Simulation summary

formula, symmetry, functional, refractive index n, birefringence Δn
AlO3Sc, C2/m, "r²SCAN, of the electrons alone, at long wavelengths", 1.874, 0.105
LaCuZnP2, P3m1, "r²SCAN, of the electrons alone, at long wavelengths", 4.000, 0.188